With RPBE, we obtain for SnZr2CGe2 (space group I-4m2) a volume of the unit cell (12 atoms) of 298.9 Å³ and a volume per atom of 24.91 Å³. With PET-MAD-S 1.6 (machine-learned potential), we obtain for Ba4Mg2In2SiGe3 (space group Fmm2) a cell volume V of 1493 Å³ and a number of formula units Z of 4. With EAM (force field), we obtain for Fe2Ni3Ag3 (space group P4mm) (remark: doubtful: it relaxed to a cell whose proportions differ from the given one's by over 8%) a conventional cell volume of 110.8 Å³, a number of atoms in the cell of 8 and a volume per atom of 13.84 Å³. Calculations on CsSb(PO₄)₂ (space group P3̄, no. 147) with DFT-PBE yield a cell volume V of 198.4 Å³, a number of formula units Z of 1 and a volume per atom of 16.53 Å³. Calculations on titanium (Ti) (space group Fm3̄m, no. 225) with DFT (LDA) yield a conventional cell volume of 64.21 Å³ and a number of atoms in the cell of 4. Calculations on MnZrSe₄ (manganese zirconium selenide) (space group C2/m, no. 12) with r2SCAN+rVV10 yield a volume of the unit cell (12 atoms) of 281.4 Å³ and a volume per atom of 23.45 Å³. With DFT-PBEsol, we obtain for LaFePtB₂ (lanthanum iron platinum boride) (space group F222, no. 22) (remark: doubtful: it relaxed to a cell whose proportions differ from the given one's by over 8%) a volume of the conventional unit cell (Z = 4) of 285.0 Å³. Calculations on Rb₂Pb₂Se₃ (rubidium lead selenide) (space group C2/c, no. 15) with DFT-r2SCAN yield a unit-cell volume (28 atoms) of 986.7 Å³.